* CoCu₅ (P4/mmm): DFT-PBEsol volume of the unit cell 67.01 Å³, number of formula units Z 1
* ScTiCo₄ (F-43m): r2SCAN+rVV10 volume of the unit cell (Z = 4) 295.2 Å³
* YBeBO₄ (I-4): DFT-r2SCAN volume of the unit cell (Z = 2) 133.8 Å³
* C₈H₁₃CuN₅O₇ (P-1): r2SCAN+rVV10 volume of the unit cell 602.5 Å³, number of formula units Z 2, volume per atom 8.860 Å³
* ZnGa2GeN4 (Pmn21): r2SCAN+rVV10 volume of the unit cell (Z = 2) 180.5 Å³
* BaLa₂Si₂₈N₄₀ (P1): DFT-r2SCAN volume of the unit cell (71 atoms) 849.2 Å³, volume per atom 11.96 Å³
* NaCu₄S₄ (P-3m1): DFT-PBE volume of the unit cell 155.8 Å³, number of atoms in the cell 9
* MoAu₃ (Fm-3m): EAM (force field) (remark: not the ground state) volume of the unit cell 274.8 Å³, number of atoms in the cell 16
* perfluoropentacene (C₂₂F₁₄) (P2₁/c): r2SCAN+rVV10 volume of the unit cell (Z = 2) 751.0 Å³, volume per atom 10.43 Å³
* YCu₃Al₂ (Cmmm): OFR2 volume of the unit cell (12 atoms) 185.1 Å³
* Co2PtAl3 (P4/mmm): SevenNet-0 (machine-learned potential) (remark: doubtful: it relaxed to a cell whose proportions differ from the given one's by over 8%) volume of the unit cell 76.24 Å³, number of atoms in the cell 6, volume per atom 12.71 Å³
* double perovskite LiLa₂NbO₆: DFT-HSE06 volume of the unit cell 257.6 Å³, number of atoms in the cell 20